DFT results

With DFT (r2SCAN), we obtain for RuPt (R-3m) a conventional cell volume (hexagonal axes) of 86.52 Å³ and a number of atoms in the cell of 6.
With hybrid DFT (HSE06), we obtain for In3B2NP4 (R3m) a unit cell volume (hexagonal axes) of 527.2 Å³ and a number of formula units Z of 3.
With DFT (r2SCAN), we obtain for ScIrGe (Pnma) a unit cell volume (12 atoms) of 199.9 Å³.
With SevenNet-0 (machine-learned potential), we obtain for FeB-type TiSi (Pnma) a cell volume V (8 atoms) of 119.6 Å³ and a volume per atom of 14.95 Å³.
With SCAN+rVV10, we obtain for Sn3Ge12Si (P3m1) a volume of the conventional unit cell (16 atoms) of 391.4 Å³.
Calculations on Fe2TeI3 (P3m1) with hybrid DFT (HSE06) yield a cell volume of 224.2 Å³ and a number of formula units Z of 1.
Calculations on CaMgSi2O6 diopside with rigid-ion Morse (force field) yield a volume of the unit cell of 450.9 Å³ and a number of formula units Z of 4.
Calculations on Mg3In2Sn3 (Immm) with SG4 yield a volume of the conventional unit cell of 377.5 Å³ and a number of formula units Z of 2.